{"compound": "NiZrS2", "space_group": "P3m1", "method": "r2SCAN+rVV10", "net magnetic moment [μB/formula unit]": 0.00}
{"compound": "Co₅Cu", "space_group": "P2/m", "method": "PBEsol", "remark": "another spin order may be lower", "net magnetic moment [μB/formula unit]": 7.98}
{"compound": "Na₂O", "space_group": "Fm-3m", "method": "r2SCAN", "net magnetic moment [μB/formula unit]": 0.00}
{"compound": "La₃UAs₄", "space_group": "Pm-3m", "method": "PBEsol", "remark": "another spin order may be lower", "net magnetic moment [μB/formula unit]": 2.64}
{"compound": "CsPaO3", "space_group": "Pm-3m", "method": "r2SCAN", "net magnetic moment [μB/formula unit]": 0.00}
{"compound": "Ir₃Sn₇", "space_group": "Im-3m", "method": "PBEsol", "net magnetic moment [μB/formula unit]": 0.00}
{"compound": "CsCl-type CoSi", "space_group": "Pm-3m", "method": "PBE", "net magnetic moment [μB/formula unit]": 0.56}
{"compound": "Ac₂PuO₆", "space_group": "Pnnm", "method": "r2SCAN", "remark": "the magnetic order is undecided", "net magnetic moment [μB/formula unit]": 2.00}
{"compound": "TaZrTi₂O₈", "space_group": "P422", "method": "r2SCAN", "remark": "another spin order may be lower", "net magnetic moment [μB/formula unit]": 1.00}
{"compound": "EuOsC₂", "space_group": "Cmcm", "method": "PBE+U", "remark": "another spin order may be lower", "net magnetic moment [μB/formula unit]": 7.00}
{"compound": "NaMo₃Se₃", "space_group": "P6₃/m", "method": "HSEsol", "net magnetic moment [μB/formula unit]": 0.00}
{"compound": "As₂TaOsO₈", "space_group": "I-4", "method": "PBE", "remark": "another spin order may be lower", "net magnetic moment [μB/formula unit]": 0.71}
{"compound": "TbPt₂In", "space_group": "P6₃/mmc", "method": "PBEsol", "remark": "other calculations of this phase find no net moment", "net magnetic moment [μB/formula unit]": 6.02}
{"compound": "YPd₅Au₂", "space_group": "I4/mmm", "method": "r2SCAN", "net magnetic moment [μB/formula unit]": 0.00}
{"compound": "CsCl-type MnPd", "method": "r2SCAN+rVV10", "remark": "not the ground state", "net magnetic moment [μB/formula unit]": 4.57}
{"compound": "C15 ZrFe₂", "method": "PBE", "net magnetic moment [μB/formula unit]": 3.06}